First-principles data

formula & space group & system & theory & remark & result & experiment \\
\hline
Y3O4Cl & Cmcm, No. 63 & - & r²SCAN & - & isochoric heat capacity (50 K) 32.8 J/(mol K); isochoric heat capacity (100 K) 78.4 J/(mol K); isochoric heat capacity (200 K) 136.0 J/(mol K); isochoric heat capacity (298 K) 164.0 J/(mol K); isochoric heat capacity (600 K) 188.8 J/(mol K); isochoric heat capacity (1000 K) 195.2 J/(mol K) & - \\
intermetallic Ta4NbSn2 & R-3m, No. 166 & - & r²SCAN & - & energy above hull 87 meV/atom; cohesive energy 6.42 eV/atom; states at Fermi level 0.65 per eV per atom; unenhanced Sommerfeld coefficient 10.64 mJ/(mol K²); density 13.28 g/cm³; formation energy with spin-orbit coupling -0.033 eV/atom & - \\
intermetallic Sc2ZrIr2 & P-3m1, No. 164 & - & r²SCAN & - & energy above hull 37 meV/atom; cohesive energy 6.51 eV/atom; states at Fermi level 0.53 per eV per atom; unenhanced Sommerfeld coefficient 6.20 mJ/(mol K²); density 9.44 g/cm³; formation energy with spin-orbit coupling -0.907 eV/atom & - \\
Mn2CrGeS6 & R3 & - & r²SCAN & - & energy above hull 130 meV/atom; cohesive energy 3.88 eV/atom; states at Fermi level 0.25 per eV per atom; unenhanced Sommerfeld coefficient 5.9 mJ/(mol K²); density 3.93 g/cm³ & - \\
NiRu & P4/mmm & on the lattice of NiPt & PBEsol+DMFT & - & electronic heat capacity coefficient γ 9.120 mJ/(mol K²) & - \\
RhPtB (rhodium platinum boride) & Pmn2_1, No. 31 & - & r²SCAN & - & energy above hull 32 meV/atom; cohesive energy 6.11 eV/atom; states at Fermi level 0.33 per eV per atom; unenhanced Sommerfeld coefficient 2.37 mJ/(mol K²); density 13.74 g/cm³; formation energy with spin-orbit coupling -0.323 eV/atom & - \\
intermetallic Au8Al2Sn & C2/m, No. 12 & - & r²SCAN & - & energy above hull 44 meV/atom; cohesive energy 3.61 eV/atom; states at Fermi level 0.25 per eV per atom; unenhanced Sommerfeld coefficient 6.5 mJ/(mol K²); density 14.67 g/cm³; formation energy with spin-orbit coupling -0.174 eV/atom & - \\
a-Ge36Sb26Se38 & - & - & r2SCAN+rVV10 & a learned potential made the glass & vibrational entropy at 300 K 5.02 k_B per atom; zero-point energy 24.8 meV/atom & - \\
amorphous 79Ta2O5-21Ga2O3 (mol%) & - & - & r2SCAN+rVV10 & a learned potential made the glass & vibrational entropy at 300 K 2.42 k_B per atom; zero-point energy 72.1 meV/atom & - \\
intermetallic Zr2ZnIn & P4/mmm, No. 123 & - & r²SCAN & - & energy above hull 40 meV/atom; cohesive energy 4.16 eV/atom; states at Fermi level 0.88 per eV per atom; unenhanced Sommerfeld coefficient 8.28 mJ/(mol K²); density 7.49 g/cm³ & - \\
intermetallic Ce3In & Pm-3m, No. 221 & - & r²SCAN & - & energy above hull 0.0 meV/atom; cohesive energy 3.92 eV/atom; states at Fermi level 1.91 per eV per atom; unenhanced Sommerfeld coefficient 18.04 mJ/(mol K²); density 7.57 g/cm³ & Sommerfeld coefficient = 1500 mJ/(mol K²) (Cu3Au type, C_M/T extrapolated to 0 K) \\
monoclinic sodium manganese dioxide (NaMnO2) & - & - & r2SCAN+U & - & isochoric heat capacity (50 K) 7.6 J/(mol K); isochoric heat capacity (100 K) 30.4 J/(mol K); isochoric heat capacity (200 K) 63.2 J/(mol K); isochoric heat capacity (298 K) 78.8 J/(mol K); isochoric heat capacity (600 K) 93.6 J/(mol K); isochoric heat capacity (1000 K) 97.6 J/(mol K) & - \\